| Formula | Space group | Theory | Unit-cell volume (24 atoms) [Å³] | Volume per atom [Å³] |
|---|---|---|---|---|
| LiCa2La3Co3Cu3 | C2, No. 5 | GGA-PBEsol | 495.4 | 20.64 |